Within r2SCAN, niobium(II) sulfide in P-6m2 is found to have a unit cell volume of 31.26 Å³ and a number of atoms in the cell of 2. Within HSE06, Cu5Al in F-43m is found to have a unit cell volume (Z = 4) of 312.5 Å³. CuIrS2 in P2/m was studied in PBEsol, where its unit cell volume equals 132.1 Å³ and its number of atoms in the cell equals 8. Within rMS-RPBEl, LaNiAs2 in P4/nmm is found to have a unit cell volume (Z = 2) of 162.3 Å³. MnFeAl in P4/nmm was studied in LDA (remark: doubtful), where its unit cell volume equals 65.46 Å³ and its number of atoms in the cell equals 6. Within EAM (force field), Mg4AgAu3 in Im-3m is found to have a unit cell volume of 307.4 Å³ and a number of atoms in the cell of 16. LaNiBN in P4/nmm was studied in r2SCAN, where its unit cell volume (Z = 2) equals 103.6 Å³. AgZr7O16 in P1 was studied in r2SCAN, where its unit cell volume (Z = 1) equals 273.6 Å³.